First-principles data

Crystal; Symmetry; System; Theory; Result; experiment
AlNTi2 MAX phase; -; biaxial ε_∥ = -0.5%, (0001) plane; GGA-PBEsol; "density of states within about 0.2 eV of the Fermi level 0.458 states/eV per atom; energy relative to the unstrained cell 0.719 meV/atom; mean in-plane stress, positive in tension -1.772 GPa"; -
rhombohedral copper thiogallate; No. 166; -; GGA-PBEsol; bulk modulus 77 GPa; CuGaS2 (chalcopyrite, I-42d): bulk modulus = 94 GPa